First-principles data

formula; symmetry; case; theory; remark; dissociative adsorption barrier of gas-phase H₂ (RPBE) [eV]; transition-state energy ETS for dissociative adsorption of H₂ with the RPBE functional [eV]
CsCl-type LaIn; Pm-3m; (110) surface; RPBE; on (110), next to La; 0.034; 0.03